First-principles data

orthorhombic TaUCsO6 [No. 74] by r2SCAN → distance to the next valence band 0.01 eV
tetragonal Li2KAsSe4 [No. 121] by r2SCAN+rVV10 → distance to the next valence band 0.06 eV
trigonal InScSrBr6 [No. 163] by r2SCAN+rVV10 → distance to the next valence band 0.45 eV
monoclinic RbSiHSe3 [No. 12] by r2SCAN+rVV10 → distance to the next valence band 0.05 eV
thorite (thorium silicate) by r2SCAN → distance to the next valence band 0.00 eV
triclinic C30H30O4 [No. 2] by r2SCAN+rVV10 → distance to the next valence band 0.10 eV
rhombohedral BiTlK2Cl6 [No. 146] by r2SCAN+rVV10 → distance to the next valence band 1.18 eV
IrSb2 [P21/c] by r2SCAN → distance to the next valence band 0.47 eV
orthorhombic rhodium oxyhydroxide (RhO(OH)) [No. 31] by r2SCAN → distance to the next valence band 0.00 eV
triclinic C14H14IN3O3S [No. 2] by r2SCAN+rVV10 → distance to the next valence band 0.04 eV
orthorhombic Tl3RbBr4 [No. 65] by r2SCAN+rVV10 → distance to the next valence band 0.81 eV
C4HBr2NO2 [P21/c] by r2SCAN+rVV10 → distance to the next valence band 0.00 eV
tetragonal Y2O2IBr [No. 99] by r2SCAN+rVV10 → distance to the next valence band 0.68 eV
rhombohedral SnCdNa2Br6 [No. 146] by r2SCAN+rVV10 → distance to the next valence band 1.15 eV
orthorhombic ordered MgSe0.8S0.2 [No. 71] by r2SCAN → distance to the next valence band 0.08 eV
monoclinic CeLa2Rb2O6 [No. 12] by r2SCAN → distance to the next valence band 0.00 eV
orthorhombic Ca5Si2Te2 [No. 64] by r2SCAN+rVV10 → distance to the next valence band 0.00 eV
cubic Mg4P6N12Se [No. 217] by r2SCAN → distance to the next valence band 0.00 eV
orthorhombic Al2Ba5Se8 [No. 64] by r2SCAN+rVV10 → distance to the next valence band 0.00 eV
monoclinic C14H14Cl2N4Zn [No. 4] by r2SCAN+rVV10 → distance to the next valence band 0.00 eV
monoclinic HfMgLa2O6 [No. 14] by r2SCAN → distance to the next valence band 0.00 eV
monoclinic C7H9BO3 [No. 14] by r2SCAN+rVV10 → distance to the next valence band 0.00 eV
monoclinic InRbP2Se7 [No. 5] by r2SCAN+rVV10 → distance to the next valence band 0.27 eV
tetragonal BiRaKTeO6 [No. 129] by r2SCAN → distance to the next valence band 0.00 eV
cubic ErB3H12 [No. 226] by r2SCAN → distance to the next valence band 0.00 eV
RbKBr2 [P4/mmm] by r2SCAN+rVV10 → distance to the next valence band 0.00 eV
trigonal InLi4Br5 [No. 156] by r2SCAN+rVV10 → distance to the next valence band 0.60 eV
CsP2IO8 [C2/m] by r2SCAN → distance to the next valence band 0.69 eV
KNaScF5 [C2/c] by r2SCAN → distance to the next valence band 0.00 eV
rhombohedral ordered K0.5Na0.5Cl [No. 166] by r2SCAN+rVV10 → distance to the next valence band 0.00 eV
C12H15BrN2O2 [P21/m] by r2SCAN+rVV10 → distance to the next valence band 0.12 eV
RbCdZrF7 [Cmcm] by r2SCAN → distance to the next valence band 0.00 eV